Calculated properties

formula  space group  functional  bulk modulus B0 [GPa]
orthorhombic Sc3SnTe2  Immm  r2SCAN+rVV10  67